crystal & space group & theory & result \\
\hline
ThGe2 & Cmmm & SevenNet-l3i5 (machine-learned potential) & unit cell volume (Z = 4) 284.0 Å³; volume per atom 23.66 Å³ \\
MgSc$_{3}$N & No. 10 & r²SCAN & volume of the unit cell 190.6 Å³; number of formula units Z 2 \\